First-principles data

KLuFe6O8 in R-3, #148 by PBE+U => net moment 0.00 μB per formula unit
AlSe in R3m, #160 by DFT-HSE06 => magnetic moment 0.00 μB per formula unit
Ti4Cu2Al3Pt in Amm2, #38 by DFT-r2SCAN (remark: another spin order may be lower) => magnetic moment per formula unit 2.92 μB
CdCuSn2O6 in R3, #146 by DFT-PBE (remark: another spin order may be lower) => magnetic moment per formula unit 1.0 μB
ScCo2C2 in P63/mmc, #194 by DFT-r2SCAN => magnetic moment per formula unit 0.00 μB
AgHgFeF6 in P-31c by DFT-r2SCAN => total spin moment 0.00 μB/formula unit
TiFeSe2F2 in Pm by rev-vdW-DF2 (remark: another spin order may be lower) => total magnetic moment per formula unit 3.95 μB
LiPaN2 in P2/m, #10 by DFT-r2SCAN => total magnetic moment 0.00 μB/formula unit
FePtSi in Fdd2, #43 by DFT-PBE (remark: another spin order may be lower) => magnetic moment per formula unit 2.04 μB
D019 Mn3Ge by DFT-r2SCAN => total magnetic moment per formula unit 2.6 μB
Nb5Pd4P4 in I4/m by r2SCAN+rVV10 => total spin moment 0.00 μB/formula unit
K2Sr(O2)2 in P63/mmc, #194 by DFT-r2SCAN => net magnetic moment 0.00 μB/formula unit